compound  space group  functional  result
Li2CeF6  P-31m, trigonal  r²SCAN  volume of the unit cell (Z = 1) 107.1 Å³
W2SO5  P4mm  HSE06  cell volume V 151.6 Å³; number of atoms in the cell 8
V2MoCr  Fm-3m, cubic  MACE-MPA-0 (machine-learned potential)  cell volume V (Z = 4) 215.9 Å³
ε-InSe  P-6m2  vdW-DF2  unit cell volume (8 atoms) 270.4 Å³
TiTaH3  Pmm2, orthorhombic  r²SCAN  unit-cell volume (5 atoms) 42.15 Å³; volume per atom 8.430 Å³
Na3Ca2Cl7  Cmc2_1, orthorhombic  r²SCAN  unit cell volume 1225 Å³; number of formula units Z 4
Fe6Co  R-3, rhombohedral  EAM (force field)  unit cell volume (hexagonal axes) 244.2 Å³; number of atoms in the cell 21
TiTa2VC3  R3m, rhombohedral  r2SCAN+D3(BJ)  unit cell volume (hexagonal axes) 239.4 Å³; number of atoms in the cell 21
RbCaUBr6  P-31c, trigonal  r2SCAN+U  unit-cell volume (18 atoms) 731.7 Å³
KAlSe2  I4/mcm, tetragonal  PBE  volume of the conventional unit cell (16 atoms) 434.7 Å³
Ta3Mo  P2/m, monoclinic  EAM (force field)  unit cell volume (4 atoms) 69.23 Å³; volume per atom 17.31 Å³
Ag2GaAlO4  P-3m1  r²SCAN  conventional cell volume 92.11 Å³; number of formula units Z 1; volume per atom 11.51 Å³
Ba2SmMgN3  P21  r²SCAN  volume of the conventional unit cell 274.0 Å³; number of atoms in the cell 14; volume per atom 19.57 Å³
Rb3YTa2O8  P-3m1  r²SCAN  unit-cell volume 262.9 Å³; number of formula units Z 1
Rb2Ac2USe6  C2/m, monoclinic  r2SCAN+rVV10  conventional cell volume (22 atoms) 818.4 Å³; volume per atom 37.20 Å³
Co2Al2Pb  P-3m1, trigonal  r2SCAN-L  volume of the unit cell (5 atoms) 77.52 Å³
In2ZnGeN4  I-4, tetragonal  LDA  cell volume V 207.1 Å³; number of formula units Z 2; volume per atom 12.94 Å³
NaSr4SiS4  P-421m  r²SCAN  cell volume (Z = 8) 2162 Å³
CoMoAs2  P6_3/mmc, hexagonal  PBEsol  unit cell volume 116.2 Å³; number of atoms in the cell 8
HgZnTe2  Pmn2_1, orthorhombic  r2SCAN+rVV10  unit cell volume 249.8 Å³; number of formula units Z 2
ZrRuPtSi2  I-4m2  PBE  cell volume V (10 atoms) 157.9 Å³; volume per atom 15.79 Å³
Sc2Ge3Se6  R3m, rhombohedral  rev-vdW-DF2  cell volume V (hexagonal axes, Z = 3) 782.5 Å³
Cd5HgSSe5  P3m1, trigonal  Stillinger-Weber (force field)  conventional cell volume (Z = 1) 326.7 Å³; volume per atom 27.23 Å³
Pd6AgAlGa  Fmm2  HSE06  volume of the unit cell 538.1 Å³; number of formula units Z 4
BaCa2Ag  P4/mmm, tetragonal  r²SCAN  cell volume (Z = 1) 151.4 Å³
CsCl-type NiAl  -  PBE  unit cell volume (2 atoms) 24.15 Å³; volume per atom 12.07 Å³
WC-type TaC  P-6m2  PBEsol  unit-cell volume 22.68 Å³; number of formula units Z 1
Ba2HfF8  Pnma, orthorhombic  r²SCAN  conventional cell volume 645.5 Å³; number of atoms in the cell 44
Hf2CoSn  P21/m  PBEsol  unit cell volume (Z = 2) 151.8 Å³; volume per atom 18.98 Å³
Ca3Mn3(AsO4)4  P21/c  r2SCAN+U  unit cell volume (52 atoms) 727.0 Å³; volume per atom 13.98 Å³
Ti2NbZn3  P4/mmm, tetragonal  r2SCAN+D3(BJ)  unit cell volume (Z = 1) 90.51 Å³
RbIn4BrCl4  P4, tetragonal  r2SCAN+rVV10  volume of the conventional unit cell 288.7 Å³; number of atoms in the cell 10; volume per atom 28.87 Å³